{"formula": "LaYGa2O6", "sg": "P-3m1", "xc": "PBE", "unit cell volume [Å³]": 135.9, "number of formula units Z": 1, "volume per atom [Å³]": 13.59}
{"formula": "Ni2In", "sg": "Fd-3m", "xc": "optB88-vdW", "unit cell volume [Å³]": 337.9, "number of atoms in the cell": 24}